First-principles data

We ran r2SCAN on Eu2SiN3 (Cmce) and found that its energy above the convex hull is 0.0 meV/atom, its cohesive energy is 5.33 eV atom⁻¹, its Fermi-level density of states is 0.93 per eV per atom, its band-structure Sommerfeld coefficient γ_band is 13.14 mJ/(mol K²) and its mass density is 7.42 g cm⁻³.